Simulation summary

r2SCAN+U predicts that SrV6O11 [P21/m] has a bulk modulus of 195 GPa. PET-OMAD-S (machine-learned potential) gives tetragonal Al2PtSrSi [I4mm] a bulk modulus of 85 GPa.